Simulation summary

Q: What does DFT (PBE) give for Pb₃GeO₈ (Immm, No. 71)?
A: The mixing energy relative to PbO₂ and GeO₂ in the P42/mnm structure is 57.35 meV atom⁻¹.